Calculated properties

According to LDA, ScLaBiAlO6 (space group R3) has a unit-cell volume (hexagonal axes, Z = 3) of 352.0 Å³.
According to r²SCAN+rVV10, orthorhombic GeSe₃S (space group Pbcm, no. 57) has a unit-cell volume (20 atoms) of 567.6 Å³.
According to SevenNet-l3i5 (machine-learned potential), tetragonal Sr₂HfRuO₆ (space group I4/m, no. 87) has a unit-cell volume of 264.4 Å³, a number of formula units Z of 2 and a volume per atom of 13.22 Å³.
At the MACE-MPA-0 (machine-learned potential) level, tetragonal Rh₄NiAu (space group P4/mmm, no. 123) shows a unit-cell volume of 86.04 Å³ and a number of formula units Z of 1.
According to r²SCAN+U+rVV10, Fe2HBr8 (space group C2/m) has a unit-cell volume of 655.4 Å³ and a number of formula units Z of 2.
According to GGA-PBEsol, orthorhombic Mg₂Rh₃Si (space group Cmmm, no. 65) has a unit-cell volume of 328.4 Å³ and a number of atoms in the cell of 24.
According to r²SCAN, LaZn2AlGe (space group P4/nmm) has a unit-cell volume of 195.8 Å³, a number of formula units Z of 2 and a volume per atom of 19.58 Å³.
According to GGA-PBEsol, B2 ScAg has a unit-cell volume of 38.73 Å³, a number of atoms in the cell of 2 and a volume per atom of 19.37 Å³.
At the PET-OMat-S (machine-learned potential) level, α-quartz SiO₂ shows a unit-cell volume of 119.6 Å³, a number of formula units Z of 3 and a volume per atom of 13.29 Å³.
At the r²SCAN+rVV10 level, ZrVCrAl (space group F-43m) shows a unit-cell volume (Z = 4) of 265.3 Å³.
According to HSE, rhombohedral Sr₄P₂BrI (space group R3̄m, no. 166) has a unit-cell volume (hexagonal axes) of 803.5 Å³, a number of atoms in the cell of 24 and a volume per atom of 33.48 Å³.
According to r²SCAN, Li7Sn (space group P-1) has a unit-cell volume of 151.8 Å³, a number of formula units Z of 1 and a volume per atom of 18.97 Å³.
At the GGA-PBEsol level, orthorhombic In₄GaAsSb₄ (space group Imm2, no. 44) shows a unit-cell volume (20 atoms) of 639.6 Å³ and a volume per atom of 31.98 Å³.
According to r²SCAN+rVV10, trigonal BeMnI (space group P3̄m1, no. 164) has a unit-cell volume of 121.5 Å³, a number of atoms in the cell of 6 and a volume per atom of 20.25 Å³.
According to r²SCAN+rVV10, triclinic TlRe₆Se₈Cl₃ (space group P1̄, no. 2) has a unit-cell volume of 829.8 Å³, a number of formula units Z of 2 and a volume per atom of 23.05 Å³.
According to r²SCAN+rVV10, tetragonal ZnGa₂SiSb₄ (space group I4̄, no. 82) has a unit-cell volume of 444.2 Å³ and a number of formula units Z of 2.
According to HISS, rhombohedral AuSn₂ (space group R3̄m, no. 166) (remark: doubtful) has a unit-cell volume (hexagonal axes) of 224.7 Å³ and a number of atoms in the cell of 9.
According to r²SCAN+rVV10, monoclinic Rb₂ThCl₄F₂ (space group C2/m, no. 12) has a unit-cell volume (18 atoms) of 487.6 Å³ and a volume per atom of 27.09 Å³.
At the GGA-PBEsol level, tetragonal SrTiO₃ (space group I4/mcm, no. 140) shows a unit-cell volume of 236.1 Å³ and a number of atoms in the cell of 20.
According to GGA-PBE, orthorhombic GeSnO₃ (space group Amm2, no. 38) has a unit-cell volume of 139.0 Å³ and a number of formula units Z of 2.
At the r²SCAN+rVV10 level, orthorhombic TlMgCl₃ (space group Pnma, no. 62) shows a unit-cell volume of 481.4 Å³ and a number of atoms in the cell of 20.
According to GFN1-xTB (tight binding), orthorhombic Ga₃PAs₂ (space group Imm2, no. 44) has a unit-cell volume of 281.4 Å³, a number of atoms in the cell of 12 and a volume per atom of 23.45 Å³.
At the HSE level, Ti2Nb2MoNi (space group P4mm) shows a unit-cell volume of 94.21 Å³ and a number of atoms in the cell of 6.
According to r²SCAN+rVV10, hexagonal AgAl₄ (space group P6₃/mmc, no. 194) has a unit-cell volume of 160.7 Å³ and a number of atoms in the cell of 10.